Task: estimate the r²SCAN+rVV10 result for PdCo2Cs2Se4 [Fmmm].
Answer: average Cs Bader charge 0.78 e, average Co Bader charge 0.51 e, average Pd Bader charge 0.02 e and average Se Bader charge -0.65 e

Q: What does DFT-r2SCAN give for Co11RhGa24 [I4/mmm]?
A: The average volume per atom is 15 Å³ per atom.

Q: What does r²SCAN shifted to the HSE06 gap give for Ru2VNbSb2 [Pm]?
A: The theoretical E_onset − Eg is 0.73 eV, the lowest photon energy with direct absorption coefficient α_dir ≥ 10 μm⁻¹ is 2.00 eV, the 589 nm absorption coefficient due to k-conserving transitions is 37 per μm and the ideal solar cell efficiency for a 0.5 μm thick absorber with direct absorption only is 15.5 %.

Q: What does DFT-r2SCAN give for NbTiCP [P-3m1]?
A: The E_form is -1.0 eV per atom.

Task: estimate the r²SCAN+rVV10 result for the InBa2Sb2F(211) surface [P42/mcm].
Answer: specific surface energy 0.6 J/m²

Q: What does DFT-r2SCAN give for SrNi4SbAs2 [P4/mmm]?
A: The DOS at EF with SOC is 0.70 per eV per atom.

Q: What does r²SCAN0+SOC give for CsRbH2Cl4 [I422]?
A: The average volume per atom is 28 Å³ per atom.

Q: What does r²SCAN+rVV10 give for Re3Cs3S4I4 [Fm-3m] (300 K)?
A: The phonon frequency at 50% of cumulative κ_lat (grain size 100 nm) is 16 cm^-1 and the phonon frequency at 90% of cumulative κ_lat (grain size 100 nm) is 50 cm^-1.

Q: What does DFT-r2SCAN give for Cu3Pt5 [P1]?
A: The theoretical band-gap energy (incl. SOC) is 0.00 eV.

Task: estimate the r²SCAN shifted to the HSE06 gap + SOC result for BiLiCs2Cl6 [Fm-3m].
Answer: lowest photon energy with direct absorption coefficient α_dir ≥ 10 μm⁻¹ 3.88 eV, 589 nm absorption coefficient due to k-conserving transitions 0.00 per μm and ideal solar cell efficiency for a 0.5 μm thick absorber with direct absorption only 0.1 %

Q: What does r²SCAN+rVV10 give for Fm-3m TiN(100) on P-3m1 CaMg2As2(0001) (remark: this method failed a lab check: work of separation)?
A: The work of separation (WoS) is 0.789 J/m².

Task: estimate the DFT-r2SCAN result for Zn4Ni5Mn [P4/mmm].
Answer: unscreened intraband plasma energy 5.62 eV, lowest principal unscreened plasma frequency 5.15 eV, lowest plasmon energy 14.03 eV, localized surface plasmon resonance quality factor −ε1/ε2 at 633 nm 0.44, αs (opaque sample) 37 % and light transmittance τv of a 10 nm layer 33 %